DFT results

| compound | symmetry | functional | adsorption energy ΔE_O calculated with the BEEF-vdW functional [eV] | adsorption energy ΔE_C calculated with the BEEF-vdW functional [eV] | E_ads(C) − E_ads(O) (BEEF-vdW) [eV] |
|---|---|---|---|---|---|
| YNi4Si (110) | Cmmm | BEEF-vdW, on RPBE's structures | -2.26 | 1.48 | 3.74 |